CoCu5Ti6 (C2/m, monoclinic) / PBEsol+DMFT / electronic heat capacity coefficient 55.54 mJ/(mol K²)
Ag2InGaTe2Se2 (C2) / r2SCAN+rVV10, harmonic / band-edge frequency ratio f_upper/f_lower of the first phononic bandgap calculated with r2SCAN (1 if no gap exists) 1.05 / r2SCAN ZPE 22.1 meV/atom / vibrational contribution to the entropy at 298 K using the r²SCAN functional 357.6 J/(mol K)
Ir2RhY4 (R-3m, rhombohedral) / r²SCAN / energy above the convex hull 0.0 meV/atom / cohesive energy per atom 6.04 eV per atom / DOS(EF) 0.43 per eV per atom / γ_band 7.07 mJ/(mol K²) / ρ 8.92 g/cm^3 / energy of formation including the spin-orbit interaction -0.853 eV per atom
LaMgCu4Al2 (R-3m) / r²SCAN / energy above the convex hull 96 meV/atom / cohesive energy per atom 3.78 eV per atom / DOS(EF) 0.67 per eV per atom / γ_band 12.64 mJ/(mol K²) / ρ 5.68 g/cm^3